- TiLi5N3 [Imm2]: r²SCANh unit-cell volume (Z = 2) 167.9 Å³, volume per atom 9.330 Å³
- HfSe [P63/mmc]: hybrid DFT (HSE06) unit-cell volume 76.23 Å³, number of atoms in the cell 4, volume per atom 19.06 Å³
- MoTa2O6 [P-31m]: r²SCAN+U unit-cell volume 107.2 Å³, number of atoms in the cell 9, volume per atom 11.91 Å³
- NbZr2CN2 [P-3m1]: DFT (r2SCAN) unit-cell volume 71.40 Å³, number of formula units Z 1, volume per atom 11.90 Å³
- Mo2NbSSe5 [Cm]: rVV10 unit-cell volume (18 atoms) 382.6 Å³
- Sm5Pt2O12 [C2/m]: DFT (r2SCAN) unit-cell volume 536.6 Å³, number of formula units Z 2
- Hf3SnO8 [Immm]: MACE-MPA-0 (machine-learned potential) unit-cell volume (Z = 2) 305.7 Å³, volume per atom 12.74 Å³
- Au2PdO4 [Fddd]: HSEsol unit-cell volume (56 atoms) 735.8 Å³
- AlMgSi [Pnma]: DFT-PBEsol unit-cell volume 210.5 Å³, number of atoms in the cell 12
- spinel Cr2CdS4 [Fd-3m]: LDA+U unit-cell volume (Z = 8) 1038 Å³
- AgNi2Y3 [P4/mmm]: DFT (r2SCAN) unit-cell volume (Z = 1) 124.0 Å³, volume per atom 20.66 Å³
- AlGa3Sb4 [P3m1]: DFT (r2SCAN) unit-cell volume 232.4 Å³, number of atoms in the cell 8
- Ti3CuB4 [Pmmm]: DFT (r2SCAN) unit-cell volume (Z = 1) 79.27 Å³
- Ni3Sb2S2 [C2/m]: DFT (r2SCAN) unit-cell volume (28 atoms) 485.8 Å³
- WTa2O6 [P42/mnm]: PET-OMat-S (machine-learned potential) (remark: doubtful: it relaxed to a cell whose proportions differ from the given one's by over 8%) unit-cell volume 221.8 Å³, number of formula units Z 2, volume per atom 12.32 Å³
- HfULu2O8 [I-4m2]: hybrid DFT (HSE06) unit-cell volume 278.6 Å³, number of formula units Z 2, volume per atom 11.61 Å³
- orthorhombic Ba2SiO4: DFT-PBEsol unit-cell volume 437.4 Å³, number of formula units Z 4
- InGaAsBi [Pmm2]: PET-OMAD-S (machine-learned potential) unit-cell volume (Z = 1) 119.2 Å³, volume per atom 29.80 Å³
- NbRuSr2O6 [I4/m]: DFT-PBEsol unit-cell volume 247.2 Å³, number of atoms in the cell 20
- LaIrCu [Pnma]: DFT (r2SCAN) unit-cell volume (12 atoms) 237.2 Å³
- Cs2Pd3Te4 [Fmmm]: r²SCAN+rVV10 unit-cell volume 1178 Å³, number of formula units Z 4, volume per atom 32.72 Å³
- IrTiO4 [I41md]: hybrid DFT (HSE06) unit-cell volume (Z = 4) 251.1 Å³, volume per atom 10.46 Å³
- InSbSe2 [P4/mmm]: PBEsol+D3(BJ) unit-cell volume 97.18 Å³, number of formula units Z 1
- Mn2GeO6 [P-421m]: DFT (r2SCAN) unit-cell volume 166.1 Å³, number of formula units Z 2